First-principles data

We ran r2SCAN+rVV10 on Na3Ca2NbSe6 [C2/m] and found that its hole mass (along a) is 0.50 m_e, its hole mass (along b) is 0.57 m_e and its hole mass (normal to the ab plane) is 2.5 m_e.
We ran r2SCAN+rVV10 on FrK2Ag3Sb2 [R-3m] and found that its hole mass (in the ab plane) is 0.86 m_e and its hole mass (along c) is 0.43 m_e.